Formula; Space group; Functional; Remark; Result
KBiHf2O6; I-42m; GGA-PBEsol; -; "unit-cell volume 265.8 Å³; number of atoms in the cell 20"
Ti4MoWAl6; C2/m, No. 12; GGA-PBEsol; -; "cell volume V 369.1 Å³; number of atoms in the cell 24; volume per atom 15.38 Å³"
NaCl-type SnTe; -; MACE-MPA-0 (machine-learned potential); -; unit cell volume (8 atoms) 261.8 Å³
Ge3S2Se; Cmcm, No. 63; PET-OMAD-S (machine-learned potential); -; volume of the conventional unit cell (Z = 4) 481.9 Å³
Li2ZnGeSe4; I-42m; SevenNet-l3i5 (machine-learned potential); -; "unit-cell volume 381.8 Å³; number of formula units Z 2"
InGaTeSe; P2/m, No. 10; GGA-PBE; -; "cell volume 318.5 Å³; number of atoms in the cell 12"
Mg5Zn7Ge6O24; P1; GGA-PBEsol; -; "volume of the unit cell 560.7 Å³; number of formula units Z 1; volume per atom 13.35 Å³"
Mg2ZnO3; Immm, No. 71; r2SCAN+D3(BJ); -; "unit-cell volume 111.7 Å³; number of atoms in the cell 12"
BaIr3B2; P6/mmm, No. 191; SG4; -; cell volume (6 atoms) 83.77 Å³
Lu2TeS; P63/mmc, No. 194; LDA; -; "unit-cell volume 172.7 Å³; number of formula units Z 2"
CsCl-type LaZn; Pm-3m; GGA-PBE; -; "volume of the unit cell 53.09 Å³; number of atoms in the cell 2"
15R-ZnS; -; PET-OMAD-S (machine-learned potential); -; "cell volume (hexagonal axes) 576.7 Å³; number of atoms in the cell 30"
tetragonal CaTiO3; I4/mcm; GGA-PBEsol; -; conventional cell volume (20 atoms) 221.8 Å³
Cr2SnTe5; P21/m, No. 11; r2SCAN+rVV10; -; "unit cell volume 463.5 Å³; number of formula units Z 2"
NaPb2O6I; Fm-3m, No. 225; GGA-PBEsol; -; "unit cell volume 535.2 Å³; number of atoms in the cell 40"
Li2ZrSiO5; P4/nmm, No. 129; GGA-PBEsol; -; unit cell volume (Z = 2) 196.3 Å³
U2N2S; P-3m1, No. 164; r²SCAN; -; "unit cell volume 84.85 Å³; number of formula units Z 1"
Mn3MoO6; R-3, No. 148; r2SCAN+rVV10; -; "volume of the unit cell (hexagonal axes) 685.3 Å³; number of atoms in the cell 60; volume per atom 11.42 Å³"
La6MoO12; R-3; GGA-PBEsol; -; "cell volume V (hexagonal axes) 890.6 Å³; number of formula units Z 3"
LiI; P63mc, No. 186; PET-MAD-S 1.6 (machine-learned potential); -; "conventional cell volume 130.5 Å³; number of atoms in the cell 4"
Sn2SSe; R-3m, No. 166; GGA-PBEsol; -; "unit cell volume (hexagonal axes) 300.0 Å³; number of atoms in the cell 12"
Li2CoCrO4; C2/m, No. 12; GGA-PBEsol; -; cell volume V (Z = 2) 131.1 Å³
CuZrO3; R3, No. 146; SevenNet-0 (machine-learned potential); not the ground state; "volume of the unit cell (hexagonal axes) 354.7 Å³; number of formula units Z 6"
La3AuGa2; P4/mmm; vdW-DF2; -; "cell volume V (Z = 1) 177.3 Å³; volume per atom 29.55 Å³"
Co2NiSi6; I4/mmm, No. 139; MACE-MPA-0 (machine-learned potential); -; volume of the unit cell (18 atoms) 235.5 Å³
GeTe; Pnma, No. 62; rev-vdW-DF2; -; cell volume (8 atoms) 228.8 Å³
GaAs; -; SCAN; -; "unit cell volume (8 atoms) 182.5 Å³; volume per atom 22.81 Å³"
Li8PdO6; R-3, No. 148; r²SCAN; -; "conventional cell volume (hexagonal axes) 373.0 Å³; number of atoms in the cell 45"
K4ZnBi2; C2221, No. 20; r2SCAN+rVV10; -; unit cell volume (Z = 4) 1115 Å³
CuCoNiSn2; P3m1, No. 156; MACE-MPA-0 (machine-learned potential); -; "cell volume 80.19 Å³; number of formula units Z 1"
Be6AsP3; C2, No. 5; r²SCAN; -; "unit cell volume 270.6 Å³; number of formula units Z 2"
LiO2; Pa-3; r²SCAN; -; "unit-cell volume (Z = 4) 109.1 Å³; volume per atom 9.094 Å³"